Simulation summary

Calculations on Ni₉InAl₂ intermetallic [No. 123] with r2SCAN meta-GGA yield a colour CIELAB (L*) of 85, a colour CIELAB (a*) of -3, a colour CIELAB (b*) of 7 and a colour CIELAB (C*) of 7. With r2SCAN meta-GGA, we obtain for ScFeAl intermetallic [No. 74] a colour CIELAB (L*) of 78, a colour CIELAB (a*) of 0.00, a colour CIELAB (b*) of 5 and a colour CIELAB (C*) of 5. Calculations on Ca₄RuIn intermetallic [No. 15] with r2SCAN meta-GGA yield a colour CIELAB (L*) of 78, a colour CIELAB (a*) of 3, a colour CIELAB (b*) of 2 and a colour CIELAB (C*) of 3. With r2SCAN meta-GGA, we obtain for Zr₅AgSn₃ intermetallic [No. 193] a colour CIELAB (L*) of 75, a colour CIELAB (a*) of 0.00, a colour CIELAB (b*) of 6 and a colour CIELAB (C*) of 6. With r2SCAN meta-GGA, we obtain for Nb₈Au intermetallic [No. 139] a colour CIELAB (L*) of 82, a colour CIELAB (a*) of 2, a colour CIELAB (b*) of 5 and a colour CIELAB (C*) of 5. Calculations on Ba₂Ag₅Al₅ intermetallic [No. 47] with r2SCAN meta-GGA yield a colour CIELAB (L*) of 82, a colour CIELAB (a*) of -1, a colour CIELAB (b*) of 2 and a colour CIELAB (C*) of 2. With r2SCAN meta-GGA, we obtain for La₃Mg₂Ni₄ intermetallic [No. 12] a colour CIELAB (L*) of 79, a colour CIELAB (a*) of 1, a colour CIELAB (b*) of 1 and a colour CIELAB (C*) of 1. With r2SCAN+rVV10, we obtain for the barium copper silver antimonide Ba₂Cu₃AgSb₄ [No. 115] a colour CIELAB (L*) of 68, a colour CIELAB (a*) of 0.00, a colour CIELAB (b*) of -9 and a colour CIELAB (C*) of 9. Calculations on Ti₂Pd₆Cu intermetallic [No. 69] with r2SCAN meta-GGA yield a colour CIELAB (L*) of 80, a colour CIELAB (a*) of -1, a colour CIELAB (b*) of 0.00 and a colour CIELAB (C*) of 1. With r2SCAN meta-GGA, we obtain for the zirconium aluminum antimonide Zr₅AlSb₂ [No. 140] a colour CIELAB (L*) of 73, a colour CIELAB (a*) of 0.00, a colour CIELAB (b*) of 5 and a colour CIELAB (C*) of 5. With r2SCAN meta-GGA, we obtain for Ca₃MgGa₃ intermetallic [No. 63] a colour CIELAB (L*) of 85, a colour CIELAB (a*) of -2, a colour CIELAB (b*) of 11 and a colour CIELAB (C*) of 11. With r2SCAN meta-GGA, we obtain for Mg₃Cu₂Al₇ intermetallic [No. 166] a colour CIELAB (L*) of 92, a colour CIELAB (a*) of -1, a colour CIELAB (b*) of -1 and a colour CIELAB (C*) of 1. With r2SCAN meta-GGA, we obtain for Ca4MgIr [C2/c] a colour CIELAB (L*) of 80, a colour CIELAB (a*) of 4, a colour CIELAB (b*) of 11 and a colour CIELAB (C*) of 12. Calculations on Sc₅CS₄ [No. 139] with r2SCAN meta-GGA yield a colour CIELAB (L*) of 57, a colour CIELAB (a*) of -1, a colour CIELAB (b*) of 7 and a colour CIELAB (C*) of 7. With r2SCAN meta-GGA, we obtain for SrRhIrSn₂ intermetallic [No. 129] a colour CIELAB (L*) of 78, a colour CIELAB (a*) of 1, a colour CIELAB (b*) of 8 and a colour CIELAB (C*) of 8. With r2SCAN meta-GGA, we obtain for Y₆IrCu₂ intermetallic [No. 71] a colour CIELAB (L*) of 80, a colour CIELAB (a*) of -1, a colour CIELAB (b*) of 5 and a colour CIELAB (C*) of 5. With r2SCAN meta-GGA, we obtain for Sc2Ru2Si2C [C2/m] a colour CIELAB (L*) of 75, a colour CIELAB (a*) of 0.00, a colour CIELAB (b*) of 3 and a colour CIELAB (C*) of 3. With r2SCAN meta-GGA, we obtain for Sr₂MgGa₄Al₃ intermetallic [No. 115] a colour CIELAB (L*) of 81, a colour CIELAB (a*) of -3, a colour CIELAB (b*) of 0.00 and a colour CIELAB (C*) of 3. With r2SCAN meta-GGA, we obtain for the strontium lanthanum nitride SrLa₅N₆ [No. 12] a colour CIELAB (L*) of 53, a colour CIELAB (a*) of 0.00, a colour CIELAB (b*) of 1 and a colour CIELAB (C*) of 1. Calculations on the indium molybdenum telluride InMo₃Te₃ [No. 176] with r2SCAN+rVV10 yield a colour CIELAB (L*) of 76, a colour CIELAB (a*) of 0.00, a colour CIELAB (b*) of -1 and a colour CIELAB (C*) of 1. With r2SCAN meta-GGA, we obtain for EuZn₅ intermetallic [No. 191] a colour CIELAB (L*) of 80, a colour CIELAB (a*) of 3, a colour CIELAB (b*) of -4 and a colour CIELAB (C*) of 5. Calculations on the gadolinium gold aluminum silicide Gd₂AuAl₆Si₄ [No. 166] with r2SCAN meta-GGA yield a colour CIELAB (L*) of 75, a colour CIELAB (a*) of 1, a colour CIELAB (b*) of 0.00 and a colour CIELAB (C*) of 1. With r2SCAN meta-GGA, we obtain for MnPd₅In₄ intermetallic [No. 123] a colour CIELAB (L*) of 75, a colour CIELAB (a*) of 7, a colour CIELAB (b*) of 7 and a colour CIELAB (C*) of 10. Calculations on the strontium gallium titanium oxide Sr₂GaTiO₆ [No. 225] with r2SCAN meta-GGA yield a colour CIELAB (L*) of 33, a colour CIELAB (a*) of -2, a colour CIELAB (b*) of -10 and a colour CIELAB (C*) of 11. With r2SCAN meta-GGA, we obtain for Zr₆PdIn intermetallic [No. 139] a colour CIELAB (L*) of 83, a colour CIELAB (a*) of -2, a colour CIELAB (b*) of 10 and a colour CIELAB (C*) of 10. With r2SCAN meta-GGA, we obtain for Y5AuZn2 [I4/mcm] a colour CIELAB (L*) of 81, a colour CIELAB (a*) of 1, a colour CIELAB (b*) of 8 and a colour CIELAB (C*) of 8. Calculations on AgMo6Se6 [C2/m] with r2SCAN+rVV10 yield a colour CIELAB (L*) of 71, a colour CIELAB (a*) of -1, a colour CIELAB (b*) of -2 and a colour CIELAB (C*) of 3. With r2SCAN meta-GGA, we obtain for TaCoIr intermetallic [No. 194] a colour CIELAB (L*) of 78, a colour CIELAB (a*) of 2, a colour CIELAB (b*) of 1 and a colour CIELAB (C*) of 3. Calculations on TaPdPt [Ama2] with r2SCAN meta-GGA yield a colour CIELAB (L*) of 75, a colour CIELAB (a*) of -2, a colour CIELAB (b*) of -3 and a colour CIELAB (C*) of 3. With r2SCAN meta-GGA, we obtain for Zr3Pd4Ga4 [Immm] a colour CIELAB (L*) of 80, a colour CIELAB (a*) of 0.00, a colour CIELAB (b*) of 5 and a colour CIELAB (C*) of 5. Calculations on LaPd₄Ga₈ intermetallic [No. 139] with r2SCAN meta-GGA yield a colour CIELAB (L*) of 83, a colour CIELAB (a*) of -2, a colour CIELAB (b*) of 5 and a colour CIELAB (C*) of 6. With r2SCAN meta-GGA, we obtain for the rubidium zinc scandium fluoride Rb₂Zn₃ScF₁₂ [No. 166] a colour CIELAB (L*) of 20, a colour CIELAB (a*) of 2, a colour CIELAB (b*) of 9 and a colour CIELAB (C*) of 9.